Computed values

At the r²SCAN+rVV10 level, MgBa<sub>3</sub>Te<sub>4</sub> (space group P2<sub>1</sub>/m) shows a total magnetic moment of 0.00 μB per formula unit.
According to DFT-r2SCAN, Mg<sub>8</sub>AgLu<sub>2</sub>LiS<sub>12</sub> (space group P1) has a total magnetic moment of 0.00 μB/formula unit.